Computed values

LaRu12B6 (R-3m) by DFT-r2SCAN → unit cell volume (hexagonal axes) 711.7 Å³, number of formula units Z 3
CuAu-ordered InGaSb2 by DFT (LDA) → cell volume V 121.3 Å³, number of formula units Z 1
Cd4Ag4Bi3Sb (I4mm) by DFT-HSE06 → conventional cell volume (Z = 2) 582.6 Å³
ZrSn2GeSi2N8 (Pm) by MACE-MPA-0+D3(BJ) (machine-learned potential) → unit cell volume 190.6 Å³, number of atoms in the cell 14